Simulation summary

## C12H22CaO14 (C2)
r2SCAN+rVV10 and r2SCAN results
longitudinal piezoelectric e constant maximised over direction: 0.16 C/m2
highest longitudinal piezoelectric charge constant d: 6.5 pC/N
longitudinal piezoelectric g constant maximised over direction: 179 mV m/N
largest squared thickness coupling factor: 1.6 %
maximum thickness-shear-mode (TSM) coupling coefficient k²: 2.6 %
largest effective transverse piezoelectric coefficient of a clamped film: 0.12 C/m2

## F7MnNa3 (Cm)
r2SCAN+U shifted to the HSE06 gap results
long-wavelength refractive index: 1.49
high-frequency dielectric constant: 2.23
refractive index at 589 nm: 1.51
static electronic birefringence: 0.036
birefringence at a wavelength of 589 nm: 0.039
Abbe's number: 29

## C18H14ClF3O2 (P21)
r2SCAN+rVV10 results
VB1–VB2 splitting: 0.05 eV

## Mg2MoO5 (P21/m)
r²SCAN results
atomic volume: 11.9 A^3/atom

## AgLiP2Sr2 (P-6m2), on the lattice of LiBa2AgP2
AM05 results
calculated electronic band gap: 0.23 eV

## CuF3Rb (I4/mcm)
r2SCAN shifted to the HSE06 gap results
long-wavelength refractive index: 1.61
high-frequency dielectric constant: 2.61
refractive index at 589 nm: 1.65
static electronic birefringence: 0.040
birefringence at a wavelength of 589 nm: 0.042
Abbe's number: 24

## NdMn2Si2 (I4/mmm), (103) surface, ending in Mn over Si
r²SCAN results
WF: 3.74 eV

## BiHgITe (P3m1)
r2SCAN + SOC results
VB spin splitting: 110 meV
valence-band linear Rashba/Dresselhaus spin-splitting coefficient: 1.3 eV Å
conduction-band spin splitting Δc: 140 meV
conduction band spin splitting parameter αc: 2.2 eV Å

## ordered CaHf0.5Zr0.5O3 (P21/c), vanadium-for-Hf substitution
r2SCAN with HSE06 band edges results
unpaired-electron count n_unp at a net charge of +1: 0.00
unpaired-electron count n_unp at a net charge of 0: 1
unpaired-electron count n_unp at a net charge of -1: 2
unpaired-electron count n_unp at a net charge of -2: 3

## AgAu3Cr2Ni2 (Fmmm)
PBEsol results
bulk modulus B: 166 GPa

## NaOsO3 (Pnma)
r²SCAN results
cohesive energy Ec including the spin-orbit interaction: 4.92 eV/atom

## Ag9BS6 (P1)
HSE06 results
calculated electronic band gap: 1.20 eV

## Ba2BrLiO2 (R-3m), on the lattice of Sr2LiO2Br
r²SCAN results
εs: 8.2

## Ba2FHTe (I-4m2)
r2SCAN+rVV10 results
magnitude of CQ(H): 0.0014 MHz
highest-frequency H NQR line: 0.0011 MHz
main component Vzz of the EFG tensor at Te: 4.21 ×10²¹ V/m²
asymmetry parameter of the electric field gradient at Te: 0.00
main component Vzz of the EFG tensor at F: 0.147 ×10²¹ V/m²
asymmetry parameter of the electric field gradient at F: 0.00

## LaS8Zr4 (R-3m)
r²SCAN results
ωp: 3.09 eV
square root of the mean-square Fermi velocity: 5.52 ×10⁵ m/s
figure of merit ρ0λ: 28.6 ×10⁻¹⁶ Ω m²
min. plasma freq.: 1.14 eV
largest intraband plasma frequency: 3.70 eV
electrical resistivity times electron mean free path (ρ·λ) for transport along the best axis: 20.0 ×10⁻¹⁶ Ω m²

## CeNaPu2Se4 (P2/m)
r2SCAN+rVV10 results
enthalpy of formation: -1.92 eV/atom

## K2MnO4 (Pnma)
r2SCAN+U results
remark: may be too low, without LO-TO splitting
ω_max: 951 cm⁻¹

## Cu3F8Sn(1 1 0) surface (C222), terminated by half a layer of Cu, with F beneath
r²SCAN results
mean in-plane tensile surface stress: -0.6 N/m

## Cr(110) on a LiCl(001) substrate
r2SCAN+rVV10 with HSE06 band edges results
Schottky barrier height for electrons: 2.91 eV

## PtAu2Zn7 (P3m1)
r²SCAN results
modulus of elasticity in shear: 12.5 GPa
tensile modulus: 36.1 GPa
Poisson ratio: 0.44
calculated density: 10.5 g cm⁻³
bulk modulus B: 107 GPa
elastic anisotropy index Aᵁ: 4.7

## 2H-MoS2 (P63/mmc), at 600 K
r2SCAN+rVV10 results
lattice contribution to the thermal conductivity: 34 W m-1 K-1
lattice thermal conductivity κ_pure of isotopically pure material: 37 W m-1 K-1
lattice contribution to the thermal conductivity with 100 nm grains: 19 W m-1 K-1
thermal diffusivity of the lattice: 15 mm²/s
ρc_v: 2.19 MJ/(m³ K)
heat-capacity-weighted mean anharmonic linewidth relative to frequency (%): 0.44

## Ag3Mo2O8 (Cmce)
r²SCAN results
enthalpy of formation: -1.35 eV/atom

## KC6O3NH4 (P21/c)
HSE06+D3 results
atomic volume: 10.3 A^3/atom

## La3RuTe2 (I4/mmm)
r2SCAN+rVV10 results
La 5d partial density of states at the Fermi level per eV per La atom: 0.56
La 4f partial density of states at the Fermi level per eV per La atom: 0.046
Ru 4d partial density of states at the Fermi level per eV per Ru atom: 0.19
Te 5s partial density of states at the Fermi level per eV per Te atom: 0.003
Te 5p partial density of states at the Fermi level per eV per Te atom: 0.045